First-principles data

compound	space group	system	theory	remark	formation energy E_f of the defect with charge +4 for a Fermi level at the top of the valence band [eV]	formation energy E_f of the defect with charge +3 for a Fermi level at the top of the valence band [eV]	formation energy E_f of the defect with charge +2 for a Fermi level at the top of the valence band [eV]	formation energy E_f of the defect with charge +1 for a Fermi level at the top of the valence band [eV]	formation energy E_f of the defect with charge 0 for a Fermi level at the top of the valence band [eV]	formation energy E_f of the defect with charge -1 for a Fermi level at the top of the valence band [eV]
α-V2O5	Pmmn, no. 59	Co on the vanadium site, growth conditions giving the lowest defect formation energy	r²SCAN+rVV10 with HSE06 band edges	further charges may be stable	-2.52	-1.86	-0.53	1.34	2.79	4.87